Computed values

hexagonal lanthanum oxide, interstitial B diffusion, q = -1, unpaired electrons: 2 by RPA+ on r2SCAN's orbitals (remark: If the spin changes on the way, to 0 unpaired electrons, the barrier in r2SCAN could be as low as 1.32 eV; If the spin changes on the way, to 0 unpaired electrons, the barrier in HSE06 could be as low as 1.39 eV; r2SCAN's gap at that k-point is only 0.31 eV in one structure, and the RPA is unsure at small gaps; this method missed its lab check) => migration barrier in the (0 0 1) plane 1.88 eV
AgCu2RuF8 (P-1, #2) by r²SCAN => Ag magnetic moment 0.05 μB, Cu magnetic moment 0.65 μB, Ru magnetic moment 0.80 μB
Nb2FeGa3 (P63/mmc, #194) by r²SCAN => stiffness coefficient c11 289 GPa, stiffness coefficient c12 107 GPa, stiffness coefficient c13 100 GPa, stiffness coefficient c33 307 GPa, stiffness coefficient c44 104 GPa
GaN with a BGaO3 overlayer by r2SCAN with hybrid band edges (remark: a learned potential made the glass) => valence band offset (barrier for holes) 1.594 eV
K2Sc2SnO6 (C2/m, #12) by r²SCAN => effective mass of electrons 0.59 m0
ZnGaGeN3 (Cc, #9) by r²SCAN => crystal density 6.07 g/cm3, cohesive energy (E_coh) 4.19 eV/atom
La5Bi2O12 (C2/m) by r²SCAN => bare intraband plasma frequency ħω_p 1.28 eV, lowest bare plasma energy over all polarisations 0.45 eV, lowest bulk plasmon energy 0.98 eV, interband threshold energy Eib 2.75 eV, width of the transparency window above the plasmon 1.76 eV, opaque-surface solar absorptance α_sol 84 %
UPuRuPd (F-43m, #216) by r²SCAN => U 6d PDOS at EF (states/eV/U atom) 0.10, U 5f PDOS at EF (states/eV/U atom) 0.51, Pu 6d PDOS at EF (states/eV/Pu atom) 0.12, Pu 5f PDOS at EF (states/eV/Pu atom) 0.70, Ru 4d PDOS at EF (states/eV/Ru atom) 0.26, Pd 4d PDOS at EF (states/eV/Pd atom) 0.053
Y4In5Ga2 (P2/m, #10) by r²SCAN => spectral extent of optical hyperbolicity 0.00 eV, mean ε2 over 800–2500 nm (interband only, no Drude term) 37
Tl3AtCl2 (C2/c, #15) by r2SCAN+rVV10 => normalized first moment of the occupied Cl 3p projected density of states about the VBM -2.77 eV
Ti6Ni7Ga16 (Fm-3m, #225) by r²SCAN => CIELAB lightness L* 79, CIE 1976 a* coordinate 0.00, CIELAB b* (+ yellow, − blue) 6, CIELAB chroma C* 6
Ca2BiScO6 (P21/c, #14), hole carriers by r2SCAN with spin–orbit coupling => max. power factor/τ (T = 300 K) 19 ×10¹⁰ W/(m K² s)
RuRhPtAl3 (Amm2, #38) by HSE06 => formation energy per atom -1.22 eV/atom
ScMnFeSi2 (I-4m2, #119) by r²SCAN => Js 0.68 T, DOS spin polarization at EF 12 %
chromium sulfide chloride, two-dimensional structure, bilayer, parallel stacking, Cl over Cl by r2SCAN+rVV10 (remark: doubtful) => electron affinity 5.64 eV
SrSc4Te6 (Cmcm, #63) by r2SCAN+rVV10 => average Bader volume per Sr atom 19.8 Å^3, average Bader volume per Sc atom 12.3 Å^3, average Bader volume per Te atom 40.7 Å^3
C2H6N4S2 (C2/c) by r2SCAN+rVV10 => ΔE_hull 111 meV/atom, cohesive energy (E_coh) 4.05 eV/atom, crystal density 1.66 g/cm3
MgZn7O8 (Cm, #8), Cl_O center, 2a position with (x, y, z) = (0.28, 0, 0.67) by HSE06 (remark: further charges may be stable) => donor level (0/+1) above Ev 2.77 eV, donor ionization energy (0/+1) 0.04 eV
Sr3Mg9Zn2 (Immm, #71), neutral V_Sr center (17-fold site), 42-atom supercell by PBEsol => density of states N(E) averaged over approximately EF ± 0.4 eV 0.569 states/eV per atom
zinc-blende SiGe (F-43m), vacancy of Ge next to interstitial H, an ordered alloy by HSE06 (remark: v_Ge–H_i(-1) can rearrange into a lower defect; another spin is within 0.1 eV) => total magnetic moment in charge state -1 0 μB
ScInS3 (Cmc21, #36) by HSE06 => computed Eg^dir 2.88 eV, computed energy gap including spin-orbit interaction 2.79 eV
CaLaPdAg (Amm2, #38) by MACE-MPA-0 (machine-learned potential) => VRH shear modulus G 19.08 GPa, Young's modulus (Voigt–Reuss–Hill average) 50.62 GPa, Poisson's ratio νH in the Hill approximation 0.327, speed of sound (longitudinal, polycrystalline) 3.464 km/s, transverse wave speed cT in a polycrystalline solid 1.757 km/s, Debye characteristic temperature from elastic data 196.8 K
BiRuS (P21/c, #14) by r²SCAN => mean onsite force constant of the bismuth atoms 168 N/m, mean onsite force constant of the ruthenium atoms 253 N/m, mean onsite force constant of the sulfur atoms 188 N/m
Ca2(SO4)2·H2O (P31) by r²SCAN => ΔE_hull 25 meV/atom, cohesive energy (E_coh) 4.78 eV/atom, crystal density 2.68 g/cm3; vs observed: (CaSO4)2(H2O) (hexagonal-R, soluble-anhydrite type): density = 2.7 g/cm³ (artificial)